Computed values

Zn2OS (space group I-42d), vanadium at the Zn position | r²SCAN with HSE06 band edges | N_unpaired (q = +3): 0.00 | N_unpaired (q = +2): 1 | N_unpaired (q = +1): 2 | N_unpaired (q = 0): 3